monoclinic Ag2IrO6W [C2] by r2SCAN (remark: the magnetic order is undecided) -> net moment 1.0 μB/formula unit
Na2TlTiBr6 [P1] by r²SCAN+U+rVV10 -> net moment 1.0 μB/formula unit